{"formula": "CaSbAsO6", "sg": "P312, #149", "xc": "PET-OMAD-S+D3(BJ) (machine-learned potential)", "lowest zone-center optical phonon frequency (negative if imaginary) [cm-1]": 150.8, "mean phonon thermal conductivity κph at a temperature of 300 K [W m-1 K-1]": 10.81, "basal-plane (⊥ c) lattice thermal conductivity at room temperature [W m-1 K-1]": 13.38, "lattice thermal conductivity in the c direction at room temperature [W m-1 K-1]": 5.675, "average κL at room temperature (isotopically pure) [W m-1 K-1]": 10.90}
{"formula": "hexagonal Ta4AlC3 (0001) covered by hexagonal LaGa2 (10-11)", "xc": "r2SCAN+rVV10", "work of separation W_sep [J m⁻²]": 2.92, "d_min (film–substrate) [Å]": 2.62, "Φ(LaGa2) − Φ(Ta4AlC3) [eV]": -1.20}
{"formula": "La8P3OS4", "sg": "R-3m, #166", "xc": "r2SCAN+rVV10", "ρλ along the worst axis [×10⁻¹⁶ Ω m²]": 24.5}
{"formula": "ordered Mg0.75Cd0.125Zn0.125O", "sg": "P4/mmm, #123", "xc": "r²SCAN", "root-mean-square displacement of Mg along one axis at 298 K [Å]": 0.070, "root-mean-square displacement of Cd along one axis at 298 K [Å]": 0.060, "root-mean-square displacement of Zn along one axis at 298 K [Å]": 0.069, "root-mean-square displacement of O along one axis at 298 K [Å]": 0.071}
{"formula": "RbErBeF6", "sg": "P2_1/m, #11", "xc": "r²SCAN", "effective mass of electrons [m_0]": 0.60}
{"formula": "C12H15Cl2NO2S", "sg": "Cc, #9", "xc": "r2SCAN+rVV10", "avg. Bader vol. (C) [Å^3]": 9.3, "avg. Bader vol. (H) [Å^3]": 6.4, "avg. Bader vol. (O) [Å^3]": 17.9, "avg. Bader vol. (N) [Å^3]": 13.5, "avg. Bader vol. (S) [Å^3]": 5.4, "avg. Bader vol. (Cl) [Å^3]": 30.4}
{"formula": "ordered Ga0.8Al0.2N", "sg": "I-4, #82", "xc": "PBEsol", "effective mass of electrons [m_0]": 0.19}
{"formula": "BaMgPt2In", "sg": "I-4m2, #119", "xc": "r²SCAN", "real permittivity ε′ at 633 nm": -4.7, "imaginary part of the dielectric constant at a wavelength of 633 nm": 11}